Compound; Space group; Functional; Result
Rb3Ce2YS6; C2/m; r2SCAN+rVV10; "unit-cell volume (24 atoms) 689.5 Å³; volume per atom 28.73 Å³"
MnFePtNi9; P4mm; DFT (PBEsol); "volume of the conventional unit cell 132.5 Å³; number of atoms in the cell 12"
Cu2HgSiSe4; I-42m; HSE06 hybrid DFT; cell volume V (Z = 2) 364.7 Å³
Al2Au2Sr; I4/mmm, no. 139; r2SCAN meta-GGA; "conventional cell volume 214.6 Å³; number of formula units Z 2"
HfPtSSe3; P3m1, no. 156; r2SCAN+D3(BJ); "unit cell volume 137.3 Å³; number of atoms in the cell 6"
NaTaNi2Sb2; R3m; DFT (PBEsol); "unit-cell volume (hexagonal axes, Z = 3) 329.2 Å³; volume per atom 18.29 Å³"
GaHf2Ni2Sb; I-42d, no. 122; HSE06 hybrid DFT; "unit cell volume 424.1 Å³; number of atoms in the cell 24"
FeGeSr; P4/nmm, no. 129; r2SCAN+rVV10; "unit cell volume 134.2 Å³; number of atoms in the cell 6"
InZn2Zr3; P4/mmm, no. 123; r2SCAN+SOC; conventional cell volume (Z = 1) 117.0 Å³
GaNi3; I4/mmm, no. 139; r2SCAN meta-GGA; unit cell volume (8 atoms) 88.51 Å³
GeSi3Ta2; Amm2, no. 38; LAK; "unit cell volume 182.1 Å³; number of atoms in the cell 12; volume per atom 15.18 Å³"
InMgYZn; F-43m, no. 216; r2SCAN meta-GGA; cell volume V (Z = 4) 353.0 Å³
Bi3GaK2Zn2; Cmcm, no. 63; r2SCAN+rVV10; cell volume (32 atoms) 1184 Å³
Cr4V3; R-3, no. 148; BEEF-vdW; "unit cell volume (hexagonal axes) 514.6 Å³; number of formula units Z 6"
manganese tantalate (MnTa2O6); P-31m, no. 162; DFT (PBE); "unit cell volume 110.7 Å³; number of atoms in the cell 9"
AlPdPt2Ti3Zn2; Amm2, no. 38; r2SCAN meta-GGA; "volume of the unit cell 270.0 Å³; number of atoms in the cell 18"
GaPtTh; P-62m, no. 189; r2SCAN meta-GGA; "conventional cell volume 191.2 Å³; number of formula units Z 3; volume per atom 21.25 Å³"
CoNiRh4S8; F-43m, no. 216; MACE-MPA-0 (machine-learned potential); unit-cell volume (Z = 4) 910.4 Å³
Hf3Sn2; P4/mbm, no. 127; optB88-vdW; "unit cell volume 226.7 Å³; number of formula units Z 2; volume per atom 22.67 Å³"
As4Sn2Sr2Th; P-3m1, no. 164; r2SCAN+rVV10; "conventional cell volume 254.8 Å³; number of formula units Z 1"
Ni2TeS2; Pmma; r2SCAN+rVV10; volume of the unit cell (80 atoms) 1392 Å³
HgO8Re2; P-3m1, no. 164; rev-vdW-DF2; "unit cell volume (11 atoms) 176.4 Å³; volume per atom 16.04 Å³"
CoFe2Pt3; P4/mmm, no. 123; DFT (PBEsol); unit cell volume (6 atoms) 79.65 Å³
Al2NbTi; P4/mmm, no. 123; PET-OMAD-S (machine-learned potential); conventional cell volume (Z = 3) 193.3 Å³
GeSnTe2; R-3m, no. 166; DFT (PBEsol); "cell volume (hexagonal axes) 338.1 Å³; number of formula units Z 3"
LaS2Y; P4/mmm, no. 123; r2SCAN+rVV10; unit cell volume (4 atoms) 92.75 Å³
Ti2WIn; P4/mmm; HSE03+SOC; "unit cell volume 69.34 Å³; number of atoms in the cell 4"
CaYLi2Sn2; P-3m1; PET-OMat-S (machine-learned potential); "unit cell volume 147.0 Å³; number of atoms in the cell 6; volume per atom 24.51 Å³"
AgAs4Co; P21/c, no. 14; DFT (PBEsol); unit cell volume (12 atoms) 211.6 Å³
CsNbBr6; R-3m; HSE06 hybrid DFT; "unit cell volume (hexagonal axes) 976.1 Å³; number of atoms in the cell 24"
ClI3K4; Pm-3m, no. 221; DFT (PBE); conventional cell volume (8 atoms) 344.4 Å³
F6Ni2Sb; P-31m, no. 162; r2SCAN+rVV10; unit-cell volume (9 atoms) 119.5 Å³